Ag₃CuMo₂Te₈ [F222]
functional: r2SCAN+rVV10
unit cell volume (56 atoms): 1731 Å³

zirconium monoiodide [P4/nmm]
functional: r2SCAN+rVV10
unit cell volume: 124.1 Å³
number of atoms in the cell: 4

SiSn₃ [P3m1]
functional: GFN1-xTB (tight binding)
volume of the conventional unit cell: 247.2 Å³
number of formula units Z: 2

CoFeRh₈ [Cmmm]
functional: MACE-MPA-0 (machine-learned potential)
unit cell volume (20 atoms): 275.5 Å³

AsIn₆NP₄ [P3m1]
functional: MACE-MPA-0 (machine-learned potential)
unit-cell volume: 301.8 Å³
number of formula units Z: 1
volume per atom: 25.15 Å³

InLuZn [P-62m]
functional: SevenNet-l3i5 (machine-learned potential)
unit cell volume: 195.0 Å³
number of formula units Z: 3

K₂Na₂O₄Si [C2/m]
functional: WC
unit cell volume (18 atoms): 246.0 Å³
volume per atom: 13.67 Å³

KMoO3 [Cmcm]
functional: r2SCAN meta-GGA
conventional cell volume: 270.6 Å³
number of atoms in the cell: 20

InTiS2 [P3m1]
functional: r2SCAN+rVV10
cell volume: 83.08 Å³
number of atoms in the cell: 4

In₃₁NbS₁₆Sn₁₆ [P2]
functional: r2SCAN+rVV10
volume of the conventional unit cell (64 atoms): 1944 Å³

ordered InSe₀.₅S₀.₅ [Pmn2₁]
functional: DFT-LDA
remark: doubtful: it relaxed to a cell whose proportions differ from the given one's by over 8%
unit cell volume (8 atoms): 189.2 Å³

CoIrNb₂Si₂ [P-4m2]
functional: HSE06 hybrid DFT
unit cell volume: 188.8 Å³
number of atoms in the cell: 12
volume per atom: 15.73 Å³

Si₂Ti₂V [P4/mbm]
functional: PET-OMat-S (machine-learned potential)
cell volume V (Z = 2): 146.3 Å³

carobbiite (potassium fluoride)
functional: r2SCAN meta-GGA
cell volume: 150.4 Å³
number of formula units Z: 4

Bi₂HfV₃ [Cmcm]
functional: PET-OMat-S (machine-learned potential)
unit-cell volume (Z = 4): 496.2 Å³

Al₂Ga₂Mn₃ [Cmmm]
functional: r2SCAN meta-GGA
conventional cell volume: 201.6 Å³
number of atoms in the cell: 14

Fe₃Ga₂ [R-3m]
functional: GGA-PBEsol
unit-cell volume (hexagonal axes, 15 atoms): 180.5 Å³

LiMn₃O₈Y [Cm]
functional: r2SCAN+U
volume of the unit cell: 287.0 Å³
number of formula units Z: 2

Al5P4Sb [Imm2]
functional: r2SCAN meta-GGA
cell volume V: 441.6 Å³
number of formula units Z: 2
volume per atom: 22.08 Å³

Rh₃Sn₄ [C2/m]
functional: SevenNet-l3i5 (machine-learned potential)
unit cell volume (14 atoms): 285.8 Å³

Ag₂InO₆Sb [P-1]
functional: r2SCAN+rVV10
volume of the conventional unit cell (20 atoms): 257.6 Å³

SnPtS4 [P2/m]
functional: rev-vdW-DF2
cell volume V (6 atoms): 125.4 Å³

AgSTeY [Pmm2]
functional: SCAN
unit cell volume: 102.4 Å³
number of atoms in the cell: 4

Ni3Zn3Ge [R-3m]
functional: vdW-DF-C09
conventional cell volume (hexagonal axes): 266.5 Å³
number of formula units Z: 3
volume per atom: 12.69 Å³